r²SCAN run on SnRhHo (P-62m) finished: plasma frequency = 3.31 eV, rms Fermi velocity = 4.11 ×10⁵ m/s, resistivity times mean free path = 20.8 ×10⁻¹⁶ Ω m², lowest plasma frequency = 2.80 eV, highest plasma frequency = 4.15 eV, resistivity times mean free path along best axis = 13.3 ×10⁻¹⁶ Ω m²
r²SCAN run on Hg2Nd (P6/mmm) finished: interband ε2 (3 eV) = 16, interband ε2 (5 eV) = 5.9
SG4 run on SnSiGe2 (P3m1), +4.5% uniaxial strain along [1-100] finished: computed band gap = 0.0 eV
GGA-PBEsol run on Hg2Cs2Br2I3Cl (Pm), +1.6% uniaxial strain along [001], other dimensions held (remark: doubtful) finished: hole mass (harmonic mean over directions) = 2.087 m_e
r²SCAN run on MnBaSi2S6 (C2/c), at 300 K finished: frequency below which heat is carried (50%) = 45 cm-1, frequency below which heat is carried (90%) = 389 cm-1
r²SCAN+rVV10 run on RhThSb (F-43m) finished: isochoric specific heat at 298 K = 0.159 J/(g K)
r²SCAN run on rossite CaV2O6·4H2O finished: bulk modulus = 45 GPa
r²SCAN run on RhLa4H12 (Im-3m) finished: density = 5.57 g/cm³, cohesive energy = 3.41 eV/atom, states at Fermi level = 0.205 per eV per atom
r²SCAN+rVV10 run on ZrSn2S4Te2 (P-3m1), -2.25% uniaxial strain along [11-20] finished: density of states within about 0.2 eV of the Fermi level = 0.267 states/eV per atom, energy relative to the unstrained cell = 3.340 meV/atom, uniaxial stress, positive in tension = -1.998 GPa
GGA-PBEsol run on MgC2 (P42/mnm), Ag substituting for Mg, 1 in 16 (remark: doubtful) finished: computed widest gap near the Fermi level = 0.956 eV
r²SCAN run on ScAgGa2 (Pnma) finished: electrons per atom (filled shells, Sc 3d) = 1.9, band centre from the Fermi level (filled shells, Sc 3d) = -2.29 eV, electrons per atom (filled shells, Ag 4d) = 9.7, band centre from the Fermi level (filled shells, Ag 4d) = -5.90 eV, electrons per atom (filled shells, Ga 4s) = 1.1, band centre from the Fermi level (filled shells, Ga 4s) = -7.35 eV
r²SCAN+rVV10 run on Zr2AsTe2 (R-3m) (remark: metallic, and in good metals electrons carry most of the heat) finished: bulk over shear modulus = 1.52, longitudinal sound speed = 3.53 km/s, transverse sound speed = 2.09 km/s, mean sound speed = 2.31 km/s, Debye temperature = 232 K, minimum lattice thermal conductivity = 0.49 W/(m K)